Calculated properties

At the r2SCAN meta-GGA level, tetragonal Al4Fe3Pt [P4/mmm] shows an energy above hull (E_hull) of 74 meV atom⁻¹, a cohesive energy per atom of 4.69 eV atom⁻¹, a DOS(EF) of 0.42 per eV per atom, a Sommerfeld constant without mass enhancement of 8.00 mJ/(mol K²), a D_calc of 7.63 g/cm^3 and a formation energy with SOC of -0.428 eV atom⁻¹.
At the r2SCAN meta-GGA level, hexagonal AgSnZr [P63mc] shows an energy above hull (E_hull) of 96 meV atom⁻¹, a cohesive energy per atom of 4.24 eV atom⁻¹, a DOS(EF) of 0.34 per eV per atom, a Sommerfeld constant without mass enhancement of 2.40 mJ/(mol K²), a D_calc of 8.49 g/cm^3 and a formation energy with SOC of -0.302 eV atom⁻¹.
According to r2SCAN meta-GGA, tetragonal As2Ir2La [P4/nmm] has a phonon entropy Sph(50 K) of 22.0 J/(mol K), a phonon entropy Sph(100 K) of 68.5 J/(mol K), a phonon entropy Sph(200 K) of 139.0 J/(mol K), a phonon entropy Sph(298 K) of 185.5 J/(mol K), a phonon entropy Sph(600 K) of 270.5 J/(mol K) and a phonon entropy Sph(1000 K) of 333.5 J/(mol K).
According to PBEsol+DMFT, RuCo2Ni2 [C2/m] has a γel of 45.675 mJ/(mol K²).